Calculations on Rb2K2OsO4 [#12] with r2SCAN yield a magnitude of the Os spin magnetic moment with spin-orbit coupling of 0.78 Bohr magnetons.
With r²SCAN+rVV10, we obtain for TlEuPS4 [Pnma] a magnitude of the Eu spin magnetic moment with spin-orbit coupling of 6.78 Bohr magnetons.
With r2SCAN, we obtain for YCoIrGe2 [I-4m2] a magnitude of the Co spin magnetic moment with spin-orbit coupling of 0.77 Bohr magnetons.
Calculations on HfMnSi2 [#71] with r2SCAN yield a magnitude of the Mn spin magnetic moment with spin-orbit coupling of 2.08 Bohr magnetons.
Calculations on CsMn2SnCl8 [#147] with r²SCAN+U+rVV10 yield a magnitude of the Mn spin magnetic moment with spin-orbit coupling of 4.23 Bohr magnetons, a magnitude of the Sn spin magnetic moment with spin-orbit coupling of 0.23 Bohr magnetons and a total spin magnetization with SOC of 9.00 μB per formula unit.
Calculations on ZrNiRhIr [#47] with r2SCAN yield a magnitude of the Ni spin magnetic moment with spin-orbit coupling of 0.34 Bohr magnetons, a magnitude of the Rh spin magnetic moment with spin-orbit coupling of 0.18 Bohr magnetons and a total spin magnetization with SOC of 0.51 μB per formula unit.
Calculations on PbIn2NpCl8 [#10] with r²SCAN+rVV10 yield a magnitude of the Np spin magnetic moment with spin-orbit coupling of 2.73 Bohr magnetons and a total spin magnetization with SOC of 2.88 μB per formula unit.
Calculations on LiTlCe2S4 [#63] with r²SCAN+rVV10 yield a magnitude of the Ce spin magnetic moment with spin-orbit coupling of 0.98 Bohr magnetons.
With r²SCAN+rVV10, we obtain for CsBePuSe3 [#11] a magnitude of the Pu spin magnetic moment with spin-orbit coupling of 4.64 Bohr magnetons and a total spin magnetization with SOC of 4.86 μB per formula unit.
Calculations on Co2Pd2Pt [#71] with r2SCAN yield a magnitude of the Co spin magnetic moment with spin-orbit coupling of 2.23 Bohr magnetons, a magnitude of the Pd spin magnetic moment with spin-orbit coupling of 0.32 Bohr magnetons, a magnitude of the Pt spin magnetic moment with spin-orbit coupling of 0.40 Bohr magnetons and a total spin magnetization with SOC of 5.22 μB per formula unit.
Calculations on KTl3Mn2Cl9 [P-3m1] with r²SCAN+U+rVV10 yield a magnitude of the Mn spin magnetic moment with spin-orbit coupling of 4.13 Bohr magnetons and a total spin magnetization with SOC of 9.00 μB per formula unit.
With r²SCAN+U, we obtain for LiCeSnCl6 [#163] a magnitude of the Ce spin magnetic moment with spin-orbit coupling of 0.98 Bohr magnetons and a total spin magnetization with SOC of 0.99 μB per formula unit.